Simulation summary

Within r2SCAN+SOC, C<sub>10</sub>H<sub>15</sub>LiO<sub>2</sub>S (P-1, triclinic) is found to have a spin splitting of the valence band of 0.00 meV, a k-linear spin-splitting coefficient of the valence band of 0.00 eV Å, a CB spin splitting of 0.00 meV and a k-linear conduction-band spin-splitting coefficient of 0.00 eV Å.
Within r2SCAN+SOC, Cs2K4Zn2O5 (C2/m) is found to have a spin splitting of the valence band of 0.00 meV, a k-linear spin-splitting coefficient of the valence band of 0.00 eV Å, a CB spin splitting of 0.00 meV and a k-linear conduction-band spin-splitting coefficient of 0.00 eV Å.